With DFT-PBEsol, we obtain for TaHf2Cr4Mo (Pmmm) (on the lattice of TaNb2Cr4Mo) a Debye temperature from elastic wave velocities of 294.1 K.
Calculations on SnSi5C6 (P-4m2) with DFT-PBEsol yield a Debye temperature from elastic wave velocities of 914.5 K.
With DFT-PBEsol, we obtain for Ga2STe2 (Imm2) a Debye temperature from elastic wave velocities of 205.6 K.
With DFT-HSE06, we obtain for Bi2HfBa (R-3m) a Debye temperature from elastic wave velocities of 175.8 K.